{"formula": "MnRu3", "sg": "P63/mmc", "case": "(0001) surface, slab: large", "xc": "RPBE", "RPBE-calculated adsorption energy E_ads for CO [eV]": -1.66}